compound; symmetry; functional; computed least direct gap [eV]
WFr₂F₆; I4/mmm; HSE06; 2.13